First-principles data

Crystal & Symmetry & Method & Result \\
\hline
Ni2GeSi & P2_1/m, No. 11 & DFT-PBEsol & conventional cell volume (8 atoms) 99.72 Å³ \\
Fe3Ir & P6_3/mmc, No. 194 & DFT-PBEsol & cell volume (8 atoms) 87.32 Å³; volume per atom 10.91 Å³ \\
AgIn4 & I4/m, No. 87 & DFT-r2SCAN & conventional cell volume (10 atoms) 238.4 Å³ \\
CsGeBiI6 & P-31m, No. 162 & MACE-MPA-0 (machine-learned potential) & unit cell volume (18 atoms) 920.3 Å³; volume per atom 51.13 Å³ \\